Simulation summary

K₃SeF (Pm3̄m)
functional: PBEsol+D3(BJ)
bulk modulus B_0: 29 GPa

Ta2Rh5Ge (Pbam)
functional: r2SCAN
Fermi-level DOS projected onto Ta 5d orbitals (per eV per Ta atom): 0.91
Fermi-level DOS projected onto Rh 4d orbitals (per eV per Rh atom): 0.50
Fermi-level DOS projected onto Ge 4s orbitals (per eV per Ge atom): 0.079
Fermi-level DOS projected onto Ge 4p orbitals (per eV per Ge atom): 0.26